Calculated properties

L21 FeCo$_2$Ge, +1.6% uniaxial strain along [111] by HISS → lowest zone-center optical phonon frequency (negative if imaginary) 175.6 1/cm
B1 Cl1 [#137], at 2 GPa by HSE06+D3 → lowest zone-center optical phonon frequency (negative if imaginary) 41.73 1/cm
N3 Nb1 Si1 Zr1 [#156] by MACE-MPA-0 (machine-learned potential) → lowest zone-center optical phonon frequency (negative if imaginary) 118.3 1/cm
Ca1 K1 O4 Rb1 Sn1 [#10], -3% biaxial strain in the (001) plane by PBEsol → lowest zone-center optical phonon frequency (negative if imaginary) 81.53 1/cm, average high-frequency dielectric constant 3.715, long-wavelength index of refraction (isotropic average) 1.927